With r2SCAN, we obtain for Sr3CaPd in C2/m a N_4d(EF) of Sr in states/(eV·Sr atom) of 0.65, a N_3d(EF) of Ca in states/(eV·Ca atom) of 0.35 and a N_4d(EF) of Pd in states/(eV·Pd atom) of 0.036.
With r2SCAN, we obtain for Y2InAl2 in P4/mbm a N_4d(EF) of Y in states/(eV·Y atom) of 0.75, a N_5s(EF) of In in states/(eV·In atom) of 0.050, a N_5p(EF) of In in states/(eV·In atom) of 0.19 and a N_3p(EF) of Al in states/(eV·Al atom) of 0.39.
With r2SCAN, we obtain for Pd2Pt3Al3 in Immm a N_4d(EF) of Pd in states/(eV·Pd atom) of 0.43, a N_5d(EF) of Pt in states/(eV·Pt atom) of 0.21 and a N_3p(EF) of Al in states/(eV·Al atom) of 0.22.
With r2SCAN+rVV10, we obtain for Rb2TlTeS in P21/m a N_6s(EF) of Tl in states/(eV·Tl atom) of 0.15, a N_6p(EF) of Tl in states/(eV·Tl atom) of 0.063, a N_5s(EF) of Te in states/(eV·Te atom) of 0.014, a N_5p(EF) of Te in states/(eV·Te atom) of 0.25 and a N_3p(EF) of S in states/(eV·S atom) of 0.092.